amorphous aluminum silicon oxynitride (Si/(Al+Si) = 0.49, N/(N+O) = 0.37) / r2SCAN+rVV10 (remark: a learned potential made the glass; this method failed its lab check; its conductivities tend to be low) / κ_AF(300 K) 1.25 W/m-K / thermal diffusivity κ/(ρc) at 300 K 0.572 mm²/s
a-Hf₀.₇₈W₀.₂₂O₂.₂₂ / r2SCAN+rVV10 (remark: a learned potential made the glass; this method failed its lab check; its conductivities tend to be low) / κ_AF(300 K) 0.675 W/m-K / thermal diffusivity κ/(ρc) at 300 K 0.292 mm²/s